DFT results

orthorhombic Al2MgSiP4 (space group #31), temperature: 300, grain: 20
functional: Boltzmann equation in r²SCAN+rVV10
direction-averaged lattice contribution to the thermal conductivity at room temperature from Boltzmann transport theory at the r2SCAN level: 34.42 W/m·K
lattice thermal conductivity along the least conductive direction at room temperature (BTE, r2SCAN): 34.01 W/m·K
max/min LTC anisotropy at room temperature (DFT-r2SCAN + BTE): 1.02
mean ratio of phonon line width to phonon frequency at room temperature (DFT-BTE, r2SCAN): 0.46 %
fractional contribution of intermode tunnelling to κph at room temperature from the phonon Boltzmann equation in r2SCAN: 0.50 %
average κ_lat (r2SCAN+vdW, 300 K, grain size 20 nm): 6 W/m·K

tetragonal TaCuLi2Se4 (space group #111), temperature: 300
functional: Boltzmann equation in r²SCAN
direction-averaged lattice contribution to the thermal conductivity at room temperature from Boltzmann transport theory at the r2SCAN level: 4.00 W/m·K
lattice thermal conductivity along the least conductive direction at room temperature (r2SCAN): 2.38 W/m·K
κL,max/κL,min (r2SCAN, 300 K): 3
r2SCAN average phonon linewidth-to-frequency ratio at room temperature: 2.7 %
fractional contribution of intermode tunnelling to κph at room temperature from the phonon Boltzmann equation in r2SCAN: 1.64 %